Simulation summary

CdCoO2 (space group P4/mmm) by r2SCAN+SOC (remark: another spin order may be lower) → total magnetic moment per formula unit 3.00 μB
Pd₂Y₃ (space group R3̄, No. 148) by r²SCAN → total magnetic moment per formula unit 0.00 μB
NbH₃As₂O₉ (space group Cc, No. 9) by r²SCAN → total magnetic moment per formula unit 0.00 μB
Bi₂AlRh₃ (space group P6₃/mcm, No. 193) by r²SCAN → total magnetic moment per formula unit 0.00 μB
KLi5Sb2 (space group R-3m) by r²SCAN → total magnetic moment per formula unit 0.00 μB
zircon-type yttrium arsenate by r²SCAN → total magnetic moment per formula unit 0.00 μB
Zn₃Li₂SiAs₄ (space group I4̄2m, No. 121) by r²SCAN → total magnetic moment per formula unit 0.00 μB
Rh₂Pt₇Te₈ (space group R3̄m, No. 166) by r2SCAN+rVV10 → total magnetic moment per formula unit 0.00 μB
Bi₂Ra₄O (space group I4mm, No. 107) by r2SCAN+rVV10 → total magnetic moment per formula unit 0.00 μB
Co₄CdMgO₆ (space group Cm, No. 8) by PBEsol (remark: not the ground state) → total magnetic moment per formula unit 12.01 μB
SnZnGeO₅ (space group C2/c, No. 15) by HSE06 → total magnetic moment per formula unit 0.00 μB
NiGe2 (space group Fm-3m) by r²SCAN → total magnetic moment per formula unit 0.00 μB
Zn₄PtNi₃ (space group P4/mmm, No. 123) by r²SCAN → total magnetic moment per formula unit 0.00 μB
Ni₂Fe₂KAs₄ (space group Pmma, No. 51) by r²SCAN → total magnetic moment per formula unit 0.00 μB
Mo2FeB2 (space group P-6m2) by r²SCAN → total magnetic moment per formula unit 0.00 μB
HgSnCl2 (space group P-3m1) by r2SCAN+rVV10 → total magnetic moment per formula unit 0.00 μB